GaMnV (space group I4mm) by DFT (r2SCAN) => energy above hull (E_hull) 0.0 meV per atom, cohesive energy 3.89 eV/atom, density of states at the Fermi level 0.28 per eV per atom, bare Sommerfeld coefficient 1.98 mJ/(mol K²), mass per unit volume 6.87 g cm⁻³
InNi2Sr (space group P63/mmc) by DFT (r2SCAN) => energy above hull (E_hull) 85 meV per atom, cohesive energy 3.57 eV/atom, density of states at the Fermi level 0.65 per eV per atom, bare Sommerfeld coefficient 6.08 mJ/(mol K²), mass per unit volume 6.10 g cm⁻³
Hf2NiZnN (space group P4/nmm), (100) surface, 6.8 Å film by PBEsol+DMFT => electronic specific heat coefficient 10.090 mJ/(mol K²)
NiAl2 (space group Immm) by PBEsol+DMFT => electronic specific heat coefficient 2.133 mJ/(mol K²)
Mn2Pd3Pt2 (space group C2/m) by DFT (r2SCAN) => energy above hull (E_hull) 41 meV per atom, cohesive energy 4.73 eV/atom, density of states at the Fermi level 0.81 per eV per atom, bare Sommerfeld coefficient 13.44 mJ/(mol K²), mass per unit volume 13.02 g cm⁻³, formation enthalpy with spin-orbit coupling -0.414 eV/atom
double perovskite La2O6PtZn by DFT (r2SCAN) => constant-volume heat capacity at 50 K 40 J/(mol K), constant-volume heat capacity at 100 K 98 J/(mol K), constant-volume heat capacity at 200 K 170 J/(mol K), constant-volume heat capacity at 298 K 204 J/(mol K), constant-volume heat capacity at 600 K 236 J/(mol K), constant-volume heat capacity at 1000 K 244 J/(mol K)
Ag2Te (space group P4212) by r2SCAN+rVV10 => energy above hull (E_hull) 46 meV per atom, cohesive energy 2.98 eV/atom, density of states at the Fermi level 0.015 per eV per atom, bare Sommerfeld coefficient 0.12 mJ/(mol K²), mass per unit volume 7.51 g cm⁻³, formation enthalpy with spin-orbit coupling -0.030 eV/atom [observed: Ag2Te (P21/c): cohesive energy 2.82 eV per atom (heats of formation), density 8.35 g/cm³; Ag2Te (monoclinic, P21/c): formation enthalpy -36 kJ/mol, or -0.124 eV/atom (298 K)]
Au4NiPd3 (space group I4/mmm) by DFT (r2SCAN) => energy above hull (E_hull) 56 meV per atom, cohesive energy 3.87 eV/atom, density of states at the Fermi level 0.56 per eV per atom, bare Sommerfeld coefficient 10.64 mJ/(mol K²), mass per unit volume 15.35 g cm⁻³, formation enthalpy with spin-orbit coupling -0.052 eV/atom
AsFZr (space group P4/nmm) by PET-MAD, harmonic, at constant volume, on a structure that the potential relaxed and DFT didn't => harmonic phonon heat capacity at 298 K calculated with a machine-learned potential 68.7 J/(mol K)
B4Fe4Zr (space group P42/nmc) by DFT (r2SCAN) => energy above hull (E_hull) 210 meV per atom, cohesive energy 5.76 eV/atom, density of states at the Fermi level 0.31 per eV per atom, bare Sommerfeld coefficient 6.57 mJ/(mol K²), mass per unit volume 7.08 g cm⁻³
Ag2Au2La (space group C2/m) by DFT (r2SCAN) => energy above hull (E_hull) 76 meV per atom, cohesive energy 3.76 eV/atom, density of states at the Fermi level 0.37 per eV per atom, bare Sommerfeld coefficient 4.40 mJ/(mol K²), mass per unit volume 11.38 g cm⁻³, formation enthalpy with spin-orbit coupling -0.455 eV/atom
CoGe (space group R-3m) by PBEsol+DMFT => electronic specific heat coefficient 10.918 mJ/(mol K²)
Ge2Ru2Y (space group I4/mmm) by DFT (r2SCAN) => S_vib(50 K) 14.0 J/(mol K), S_vib(100 K) 51.0 J/(mol K), S_vib(200 K) 115.0 J/(mol K), S_vib(298 K) 159.5 J/(mol K), S_vib(600 K) 243.5 J/(mol K), S_vib(1000 K) 306.5 J/(mol K)
BPd6Zn2 (space group Fm-3m) by DFT (r2SCAN) => energy above hull (E_hull) 2 meV per atom, cohesive energy 4.16 eV/atom, density of states at the Fermi level 0.26 per eV per atom, bare Sommerfeld coefficient 5.58 mJ/(mol K²), mass per unit volume 10.25 g cm⁻³
Ge4Ir2LaY (space group Immm) by DFT (r2SCAN) => energy above hull (E_hull) 0.0 meV per atom, cohesive energy 5.63 eV/atom, density of states at the Fermi level 0.37 per eV per atom, bare Sommerfeld coefficient 6.88 mJ/(mol K²), mass per unit volume 9.53 g cm⁻³, formation enthalpy with spin-orbit coupling -0.899 eV/atom
AsCdK (space group P4/nmm) by r2SCAN+rVV10 => constant-volume heat capacity at 50 K 34.8 J/(mol K), constant-volume heat capacity at 100 K 59.4 J/(mol K), constant-volume heat capacity at 200 K 70.5 J/(mol K), constant-volume heat capacity at 298 K 72.9 J/(mol K), constant-volume heat capacity at 600 K 74.4 J/(mol K), constant-volume heat capacity at 1000 K 74.7 J/(mol K)